DFT results

With r2SCAN+rVV10, we obtain for As at the Al position (AsAl) (site 3 of 3) in FeAl6 in Cmcm, No. 63 (1 out of 24) a density of states within about 0.4 eV of the Fermi level of 0.355 states/eV per atom.
Calculations on Al at the Ge position (AlGe) in zirconium monogermanide in Pnma, No. 62 (1 out of 16) with PBEsol yield a density of states within about 0.4 eV of the Fermi level of 0.336 states/eV per atom.